Computed values

With r²SCAN, we obtain for LaPt$_{2}$Au$_{3}$ (P6/mmm) an energy above hull of 72 meV/atom, a cohesive energy of 4.89 eV/atom, a states at Fermi level of 0.22 per eV per atom, an unenhanced Sommerfeld coefficient of 3.06 mJ/(mol K²), a density of 15.5 g/cm³ and a formation energy with spin-orbit coupling of -0.631 eV/atom. With r²SCAN, we obtain for Hg$_{2}$Tl$_{7}$ (P$\bar{3}$m1) an energy above hull of 6 meV/atom, a cohesive energy of 1.73 eV/atom, a states at Fermi level of 0.39 per eV per atom, an unenhanced Sommerfeld coefficient of 8.28 mJ/(mol K²), a density of 11.51 g/cm³ and a formation energy with spin-orbit coupling of 0.005 eV/atom. With r²SCAN, we obtain for Mg$_{3}$PtAl$_{3}$Sn$_{2}$ (P$\bar{6}$2m) an energy above hull of 49 meV/atom, a cohesive energy of 3.53 eV/atom, a states at Fermi level of 0.15 per eV per atom, an unenhanced Sommerfeld coefficient of 3.15 mJ/(mol K²), a density of 5.43 g/cm³ and a formation energy with spin-orbit coupling of -0.407 eV/atom. Calculations on CsNiPu$_{2}$S$_{4}$ (Cmcm) with r²SCAN yield an energy above hull of 1 meV/atom, a cohesive energy of 4.68 eV/atom, a states at Fermi level of 0.34 per eV per atom, an unenhanced Sommerfeld coefficient of 6.40 mJ/(mol K²), a density of 6.70 g/cm³ and a formation energy with spin-orbit coupling of -1.700 eV/atom.